Calculated properties

MACE-MPA-0 (machine-learned potential) predicts that tetragonal MnRhAu in P4/nmm has a lowest optical phonon at the zone centre (negative if imaginary) of 52.21 cm⁻¹.
r²SCAN+rVV10 predicts that monoclinic PtGeF₆ in C2/m has a gap slope with pressure of 3.8 meV/GPa, a calculated gap slope with log volume of -0.13 eV, a calculated least direct gap slope with log volume of -0.33 eV and a hydrostatic bulk modulus of 33.3 GPa.